At the PET-MAD, harmonic, on a structure that the potential relaxed and DFT didn't level, rhombohedral CaMo₄Au₂ intermetallic (R3̄m, #166) shows a MLIP-predicted lowest ω_opt(Γ) (< 0 if imaginary) of 8 cm^-1, a highest Γ-point phonon frequency without LO-TO splitting (machine-learning potential) of 235 cm^-1, a lowest vibrational wavenumber among modes that double the unit cell (machine-learned force field, negative when imaginary) of -28 cm^-1, a frequency of the most unstable phonon mode with a machine-learned interatomic potential (negative, or 0 if all modes are stable) of -28 cm^-1 and a maximum phonon frequency (machine-learning potential) of 241 cm^-1.